{"formula": "NiVO3", "sg": "P-1", "case": "u: 7.0, double counting: following, kelvin: 600", "xc": "PBEsol+DMFT at 600 K with U = 7 eV, paramagnetic", "paramagnet's largest lasting local moment along one axis by DMFT [μB]": 1.8, "largest instantaneous local moment along one axis by DMFT [μB]": 1.88}
{"formula": "VFeO3", "sg": "#161", "case": "double counting: following, kelvin: 600", "xc": "PBEsol+DMFT at 600 K, paramagnetic", "paramagnet's largest lasting local moment along one axis by DMFT [μB]": 4.7}
{"formula": "CoNbCl6", "sg": "P1", "case": "double counting: fixed, kelvin: 600", "xc": "PBEsol+DMFT at 600 K with a fixed double counting, paramagnetic", "paramagnet's largest lasting local moment along one axis by DMFT [μB]": 2.6, "largest instantaneous local moment along one axis by DMFT [μB]": 2.62}